formula, space group, case, functional, result
tetragonal ZrCo2GaAl4, No. 139, -, DFT-r2SCAN, unscreened Drude plasma energy 3.25 eV; minimum unscreened plasma energy over polarizations 2.13 eV; energy of the lowest plasmon mode 17.39 eV; solar absorptance αs (opaque) 48 %; visible light transmission (VLT) through a 10 nm film 24 %; spectral extent of optical hyperbolicity 0.00 eV
monoclinic K2Ag2NpS4, No. 12, -, r2SCAN shifted to the HSE06 gap, calculated absorption onset relative to the band gap 0.23 eV; threshold energy for direct absorption of 10 per micrometer 2.67 eV; direct-transition absorption coefficient α(589 nm) 1.4 per μm; photovoltaic efficiency limit of a 0.5 μm film from direct optical transitions 18.6 %
orthorhombic Ca3Al2N4, No. 52, -, DFT-r2SCAN, mean Ca Bader volume 12.7 Å3; mean Al Bader volume 3.9 Å3; mean N Bader volume 19.4 Å3
fcc Pt(111) deposited on orthorhombic PbO(100), -, -, r2SCAN+rVV10, shortest nearest-neighbour distance across the interface 2.74 Å; interface dipole 2.15 eV
orthorhombic Cr4RhIr3, No. 51, -, DFT-r2SCAN, Rh-site Vzz 5.36 ×10²¹ V/m²; EFG asymmetry parameter η at the Rh site 0.63
monoclinic Li3Al2VO6, No. 12, -, r2SCAN+U shifted to the HSE06 gap, threshold energy for direct absorption of 1 per micrometer 3.43 eV; calculated absorption onset relative to the band gap 0.24 eV; threshold energy for direct absorption of 10 per micrometer 5.76 eV; direct-transition absorption coefficient α(589 nm) 0.00 per μm; photovoltaic efficiency limit of a 0.5 μm film from direct optical transitions 0.5 %
monoclinic Cs4Zr3Se14, No. 15, -, DFT-HSE06, calculated energy band gap 2.3 eV
TaN(10-11) [P-6m2] deposited on monoclinic Y2S3(10-1), -, -, r2SCAN+rVV10, shortest nearest-neighbour distance across the interface 2.37 Å; interface dipole 1.19 eV
tetragonal La2PdGa4Al3, No. 115, -, DFT-r2SCAN, 400–700 nm absorption cross section per volume of a sphere in water in the small-particle limit 14 μm²/μm³; 700–1350 nm absorption cross section per volume of a sphere in water in the small-particle limit 3.8 μm²/μm³
orthorhombic ZrTi2N, No. 65, -, DFT-r2SCAN, current spin polarisation (positive for majority spin) 0.00 %; minimum plasma energy ħω_p over all directions 2.71 eV; free-carrier plasma frequency along the direction where it is highest 4.14 eV; ρ0λ 18.3 10⁻¹⁶ Ω m²; ρλ figure of merit along the optimum axis 13.8 10⁻¹⁶ Ω m²; ρλ along the worst axis 28.4 10⁻¹⁶ Ω m²
Fe2PtO6, Pnnm, -, r2SCAN+U, plasma frequency ωp 0.64 eV; root-mean-square Fermi velocity 0.91 ×10⁵ m/s; ρ0λ product 118 ×10⁻¹⁶ Ω m²; minimum plasma frequency 0.38 eV; plasma frequency along the direction where it is highest 0.83 eV; ρ0λ along the best axis 70.6 ×10⁻¹⁶ Ω m²
NaCuTiSeS2, Cmcm, -, DFT-r2SCAN, "CIELAB lightness L* 68; colour parameter a* -1; color parameter b* 23; CIE 1976 a,b chroma 23"
rhombohedral ZnGa4As4S, No. 160, -, r2SCAN with HSE06 band edges, p-type limit of EF − EV -0.40 eV; n-type Fermi-level limit below the conduction band edge 0.37 eV
monoclinic SrSF, No. 12, -, DFT-r2SCAN, E above hull 14 meV/atom; cohesive energy 4.80 eV atom⁻¹; volumetric mass density 3.92 g/cm^3
monoclinic TlAlI4, No. 14, "(001) face, top layer I, then I and TlAl", r2SCAN+rVV10, mean of the two principal surface stresses (tension positive) 0.0 N/m
trigonal KTlCaBr6, No. 163, -, r2SCAN+rVV10, band center ε_4p − E_VBM of occupied Br states -0.92 eV
full-Heusler Co2ZrSn, -, -, DFT-r2SCAN, "ε″ (interband, 0.5 eV) 8.3; ε″ (interband, 0.75 eV) 7.1; ε″ (interband, 1 eV) 9.0; ε″ (interband, 1.25 eV) 9.0; ε″ (interband, 1.5 eV) 8.2; ε″ (interband, 2 eV) 22"
RbCuRhCl6, C2, -, r2SCAN+rVV10 shifted to the HSE06 gap, n∞ 1.88; electronic contribution to the dielectric constant 3.55; refractive index at 589 nm 1.98; Δn (long-wavelength limit) 0.133; birefringence value (Δn) at λ = 589 nm 0.195; threshold energy for direct absorption of 1 per micrometer 2.48 eV
tetragonal AlNbO4, No. 109, shear strain of +2.25% between the [001] and [100] directions, DFT-r2SCAN, lowest zone-center optical phonon frequency (negative if imaginary) 77.21 cm-1
triclinic In2SiS3, No. 2, -, HSE06 + spin-orbit coupling, "intrinsic conductivity per unit relaxation time (σ/τ) along the best-conducting principal axis at T = 900 K 0.00022 ×10¹⁸ per Ω m s; undoped σ/τ along the second-best conducting axis at 900 K 0.00020 ×10¹⁸ per Ω m s; undoped electrical conductivity normalised by relaxation time τ (third principal axis, 900 K) 7.7e-05 ×10¹⁸ per Ω m s"
Bi2OSe2, Ibam, -, r2SCAN shifted to the HSE06 gap, "n (E ∥ a, λ = 589 nm) 4.07; refractive index along the b axis at 589 nm 5.34; refractive index n in the crystallographic c direction at λ = 589 nm 5.37"
2H-ZnS, -, substitutional iron impurity at the zinc site (FeZn), r2SCAN with HSE06 band edges, emission bandwidth at 300 K for electron capture by a center of charge +1 0.29 eV
BaAg2O2, I41/amd, -, DFT-r2SCAN, bulk modulus 66 GPa
orthorhombic Nb2VSi6, No. 21, -, DFT-r2SCAN, E_form -0.5 eV atom⁻¹